compound, symmetry, method, remark, result
Cd₈IrCu₃, Pm3̄m, DFT (PBEsol), -, cell volume V (Z = 1) 237.9 Å³
AlCoFe₂Sc₂, C2/m, DFT (PBEsol), -, cell volume V 169.9 Å³; number of formula units Z 2
Al₁₀Cu₂Au₃Pt, Amm2, PET-MAD-S 1.6 (machine-learned potential), -, cell volume V (Z = 2) 493.1 Å³; volume per atom 15.41 Å³
BePt, P4/mmm, r2SCAN meta-GGA, -, cell volume V (2 atoms) 22.74 Å³
SnPd₃, I4/mmm, CHGNet 0.3.0 (machine-learned potential), doubtful: it relaxed to a cell whose proportions differ from the given one's by over 8%, cell volume V (Z = 2) 131.5 Å³; volume per atom 16.44 Å³
V₂OS₃, C2/m, r2SCAN+rVV10, -, cell volume V 848.2 Å³; number of atoms in the cell 48; volume per atom 17.67 Å³
Zr₈MnGe₇O₃₂, C2, HSE06 hybrid DFT, -, cell volume V (Z = 2) 997.4 Å³
W₃Ti, Immm, SevenNet-0 (machine-learned potential), -, cell volume V (Z = 2) 128.3 Å³; volume per atom 16.04 Å³
Mg₂SSe, Ima2, PW91, -, cell volume V 795.6 Å³; number of formula units Z 8
Nb₃ZrO, P4/nmm, r2SCAN meta-GGA, -, cell volume V (10 atoms) 157.6 Å³
titanium monoselenide, Pnma, PET-OMat-S (machine-learned potential), -, cell volume V (Z = 4) 140.6 Å³
Au₄TeSe, P4mm, rVV10, -, cell volume V 159.2 Å³; number of atoms in the cell 6; volume per atom 26.54 Å³
MnMg₃₀BiO₃₂, P4/mmm, r2SCAN+U, -, cell volume V (64 atoms) 622.7 Å³
PdCoY₄, C2/c, SevenNet-l3i5 (machine-learned potential), -, cell volume V 596.9 Å³; number of formula units Z 4
Ni₃La₂Si, P6̄m2, r2SCAN-L, -, cell volume V (Z = 1) 118.9 Å³
VTi₃Li₂N₆, C2/m, DFT (PBEsol), -, cell volume V 212.2 Å³; number of formula units Z 2
potassium tribromide, P1̄, DFT (PBEsol), -, cell volume V 297.1 Å³; number of atoms in the cell 8
Sc₂MgGeO₆, R3, AM05, -, "cell volume V (hexagonal axes, Z = 3) 320.3 Å³; volume per atom 10.68 Å³"
Hf3B, P-6m2, r2SCAN meta-GGA, -, cell volume V 1408 Å³; number of atoms in the cell 80
CdZnGeSiAs₄, I4̄, HISS, -, cell volume V (16 atoms) 367.5 Å³
RbZnI3, C2/m, r2SCAN meta-GGA, -, cell volume V (20 atoms) 857.4 Å³
Ag₃SrSb₂, P3̄m1, r2SCAN meta-GGA, -, cell volume V 148.3 Å³; number of formula units Z 1; volume per atom 24.71 Å³
TaNb2MoCo2, Fmm2, GAM, -, cell volume V 363.4 Å³; number of atoms in the cell 24
CdMgO₂, P4/mmm, CHGNet 0.3.0 (machine-learned potential), -, cell volume V 47.95 Å³; number of formula units Z 1